formula  space group  case  functional  remark  result
Hg4STe3  P-43m, #215  temperature: 300  Boltzmann equation in the hybrid HSE06  without scattering by electrons  HSE06-BTE ⟨κl⟩ at 300 K 0.39 W/m·K; phonon thermal conductivity κph in the direction where it is lowest, from the Boltzmann equation with HSE06 at 300 K 0.387 W/m·K; max-to-min anisotropy ratio of the phonon thermal conductivity at 300 K from HSE06 BTE calculations 1.00
farringtonite Mg3O8P2  -  temperature: 300  Boltzmann equation in the hybrid HSE06  -  HSE06-BTE ⟨κl⟩ at 300 K 6.39 W/m·K; phonon thermal conductivity κph in the direction where it is lowest, from the Boltzmann equation with HSE06 at 300 K 4.77 W/m·K; max-to-min anisotropy ratio of the phonon thermal conductivity at 300 K from HSE06 BTE calculations 1.74; HSE06-BTE average phonon linewidth normalized by frequency at 300 K 1.68 %; proportion of lattice thermal conductivity due to interband phonon tunnelling at 300 K (Boltzmann transport, HSE06) 6.60 %